{"compound": "PuLi2Cs3Br9", "space_group": "P-3m1, No. 164", "method": "r2SCAN+rVV10", "magnetic moment [μ_B/atom]": 0.00}
{"compound": "niobium subcarbide (Nb2C)", "space_group": "P-3m1, No. 164", "method": "rev-vdW-DF2", "magnetic moment [μ_B/atom]": 0.00}
{"compound": "TiCu6O8", "space_group": "I422, No. 97", "method": "r2SCAN", "magnetic moment [μ_B/atom]": 0.00}
{"compound": "HfZrSi2O8", "space_group": "I-4m2", "method": "r2SCAN", "magnetic moment [μ_B/atom]": 0.00}